Simulation summary

According to r²SCAN, CoCu3In6 in P3m1, trigonal has an energy above hull of 71 meV/atom, a cohesive energy of 3.08 eV/atom, a states at Fermi level of 0.28 per eV per atom, an unenhanced Sommerfeld coefficient of 6.5 mJ/(mol K²) and a density of 8.40 g/cm³.
According to r²SCAN, PtAg3Zn4 in P4/mmm, tetragonal has an energy above hull of 57 meV/atom, a cohesive energy of 2.70 eV/atom, a states at Fermi level of 0.24 per eV per atom, an unenhanced Sommerfeld coefficient of 4.48 mJ/(mol K²), a density of 10.66 g/cm³ and a formation energy with spin-orbit coupling of -0.171 eV/atom.